At the r²SCAN+U+rVV10 level, Ni3NaO6 (#8) shows a unit cell volume (Z = 2) of 225.6 Å³.

According to DFT-r2SCAN, AlCuTe2 (#122) has a unit cell volume (Z = 4) of 438.2 Å³.

According to PET-OMat-S (machine-learned potential), W3Ti2HfN6 (#156) has a unit cell volume of 124.0 Å³, a number of atoms in the cell of 12 and a volume per atom of 10.34 Å³.

According to MACE-MPA-0 (machine-learned potential), In4Na4As3P (#1) has a unit cell volume of 329.7 Å³ and a number of atoms in the cell of 12.